Ti2P3 (space group R-3m); r2SCAN; cell volume (hexagonal axes): 252.1 Å³; number of atoms in the cell: 15
Al6NiRuTi4 (space group No. 44); MACE-MPA-0 (machine-learned potential); cell volume: 361.2 Å³; number of atoms in the cell: 24
InRhNbLi (space group No. 216); PBEsol; cell volume (16 atoms): 246.7 Å³; volume per atom: 15.42 Å³
B6N5P (space group No. 187); LDA; cell volume (12 atoms): 118.6 Å³; volume per atom: 9.879 Å³
CdCl3 (space group No. 5); HSE06; cell volume (Z = 4): 589.0 Å³
Sr2K2Ge2O7 (space group No. 147); HSE06; cell volume: 243.0 Å³; number of formula units Z: 1
CuCNS (space group No. 186); vdW-DF2; cell volume (Z = 2): 151.4 Å³; volume per atom: 18.93 Å³
Ag2Fe2ZrO5 (space group P1); r2SCAN+U; cell volume (Z = 8): 989.6 Å³; volume per atom: 12.37 Å³